Calculated properties

At the r2SCAN level, Mg2RhIrSn4 in Amm2 shows a ρλ along the worst axis of 26.8 ×10⁻¹⁶ Ω m².